Formula & Symmetry & Method & α$_{V}$/3 (300 K) [ppm/K] & Average Grüneisen parameter at 300 K & C$_{p}$(300 K) [J/(mol K)] & Entropy S at T = 298.15 K [J/(mol K)] \\
\hline
NiBe & Pm-3m & GGA-PBEsol & 9.895 & 1.544 & 39.90 & 36.24 \\